DFT results

- orthorhombic LiZn (space group Pmma, no. 51): DFT (PBEsol) (remark: doubtful: the cell and its end members may not have kept one structure) mixing energy relative to Li and Zn in the P63/mmc structure -152.8 meV/atom